DFT results

C12H10Cl2N2O4Pd (P-1)
functional: r2SCAN+rVV10
Vzz(N): -4.76 ×10²¹ V/m²
EFG asymmetry (N): 0.28
N quadrupolar coupling constant CQ (absolute value): 2.35 MHz
frequency of the uppermost N NQR line: 1.93 MHz
Vzz(Cl): 18.2 ×10²¹ V/m²
EFG asymmetry (Cl): 0.06

Egyptian blue (CaCuSi4O10)
functional: r2SCAN meta-GGA
bulk modulus divided by modulus of rigidity: 2.62
longitudinal sound velocity: 7.34 km s⁻¹
S-wave velocity VS: 3.69 km s⁻¹
Debye-averaged speed of sound: 4.14 km s⁻¹
Debye temperature: 529 K
minimum lattice thermal conductivity: 1.5 W/m-K